Calculated properties

DFT (r2SCAN) predicts that CuMg2GaSe4 (I-42m) has a Fröhlich binding energy for holes of 36 meV and a Fröhlich polaron binding energy Ep (electron) of 13 meV.